Simulation summary

ordered Ta0.5Nb0.5B2 (Pmmm) by RPA@r²SCAN → ΔE relative to the P6/mmm configuration -5.553 meV atom⁻¹